First-principles data

Compound  Symmetry  System  Theory  Remark  Result
tetragonal MnIn  P4/mmm  -  HSE06  -  E<sub>f</sub> -0.02 eV per atom
α-Rh<sub>2</sub>As  -  -  phonons alone in r2SCAN, at 300 K  -  electronic mean free path ℓ at T = 300 K calculated with r²SCAN 23.1 nm
orthorhombic Ti<sub>10</sub>Si<sub>3</sub>B<sub>17</sub>  Cmcm  -  PBEsol  -  E<sub>f</sub> -1.02 eV per atom
tetragonal MnNi<sub>12</sub>Sn<sub>3</sub>  P4/mmm  -  r2SCAN  -  bulk modulus K 184 GPa
Ruddlesden-Popper Sr3Fe2O6  I4/mmm  at 600 K  r2SCAN+U  -  lattice heat conductivity 2.7 W m⁻¹ K⁻¹; lattice thermal conductivity without isotope scattering 2.7 W m⁻¹ K⁻¹; polycrystalline lattice thermal conductivity (100 nm grain size) 2.3 W m⁻¹ K⁻¹; lattice thermal diffusivity (D<sub>lat</sub>) 0.94 mm²/s; volumetric heat capacity at constant volume 2.85 MJ/(m³ K); C<sub>v</sub>-weighted anharmonic phonon linewidth as % of frequency 6.6
orthorhombic In<sub>2</sub>AlN<sub>3</sub>  Cmc2<sub>1</sub>  iron-on-indium substitution (Fe<sub>In</sub>)  r2SCAN with HSE06 band edges  -  N<sub>unpaired</sub> (q = +3) 2; N<sub>unpaired</sub> (q = +2) 3; N<sub>unpaired</sub> (q = +1) 4; N<sub>unpaired</sub> (q = 0) 5
rhombohedral Pa<sub>6</sub>NpN<sub>12</sub>  R-3  -  r2SCAN  -  CBM effective mass 37.00 mₑ
trigonal CoPtSbO<sub>6</sub>  P-31c  -  r2SCAN+U  -  magnitude of the Sb quadrupole coupling constant 99.9 MHz; highest nuclear quadrupole resonance frequency of antimony 30.0 MHz; EFG V<sub>zz</sub> (O) -10.8 ×10²¹ V/m²; O-site field-gradient asymmetry parameter 0.53; magnitude of the O quadrupole coupling constant 6.67 MHz; highest nuclear quadrupole resonance frequency of oxygen 1.91 MHz
orthorhombic Y<sub>2</sub>Co<sub>2</sub>In  Immm  -  r2SCAN  -  average vacancy-set energy 1.83 eV
ErCu(TeO₃)₂Br  P2₁/c  -  r2SCAN+U  4f levels left out  theoretical smallest direct gap 2.11 eV
PbBiO2(NO3)  Cm  -  r2SCAN+rVV10  -  mean Bader basin volume V<sub>Bader</sub> of Pb 21.8 Å3; mean Bader basin volume V<sub>Bader</sub> of Bi 19.8 Å3; mean Bader basin volume V<sub>Bader</sub> of N 5.4 Å3; mean Bader basin volume V<sub>Bader</sub> of O 13.5 Å3
monoclinic LiH<sub>3</sub>As<sub>2</sub>O<sub>7</sub>  C2/m  -  r2SCAN  -  CBM effective mass 0.56 mₑ
monoclinic Ba<sub>2</sub>SnGeN  P2<sub>1</sub>/m  -  r2SCAN+rVV10  -  EFG V<sub>zz</sub> (N) 3.61 ×10²¹ V/m²; N-site field-gradient asymmetry parameter 0.50; magnitude of the N quadrupole coupling constant 1.79 MHz; highest nuclear quadrupole resonance frequency of nitrogen 1.56 MHz
tetragonal Y<sub>5</sub>AsTe<sub>4</sub>  I4/mmm  -  r2SCAN+rVV10  metallic, and in good metals electrons carry most of the heat  bulk-to-shear modulus ratio 1.85; speed of longitudinal sound waves 4.36 km/s; transverse sound velocity 2.44 km/s; Debye velocity 2.72 km/s; θ<sub>Debye</sub> 266 K; minimum lattice thermal conductivity κ<sub>min</sub> 0.56 W m⁻¹ K⁻¹
orthorhombic Li<sub>2</sub>Pr<sub>2</sub>Ge<sub>3</sub>  Cmcm  -  r2SCAN  -  stiffness coefficient c<sub>11</sub> 130 GPa; stiffness coefficient c<sub>12</sub> 29.4 GPa; stiffness coefficient c<sub>13</sub> 45.1 GPa; stiffness coefficient c<sub>22</sub> 148 GPa; stiffness coefficient c<sub>23</sub> 27.5 GPa; stiffness coefficient c<sub>33</sub> 108 GPa
cubic Ta<sub>15</sub>CrC<sub>16</sub>  Im-3m  double counting: fixed, bands: pbesol, kelvin: 600  PBEsol+DMFT at 600 K with a fixed double counting, paramagnetic  -  DMFT spectral gap in the paramagnetic state 0.0 eV; DMFT mass enhancement 1.48; Sommerfeld coefficient γ per formula unit from DMFT 41.0 mJ/(mol K²); local magnetic moment at long times in dynamical mean-field theory 1.45 Bohr magnetons; DMFT instantaneous local magnetic moment 2.37 Bohr magnetons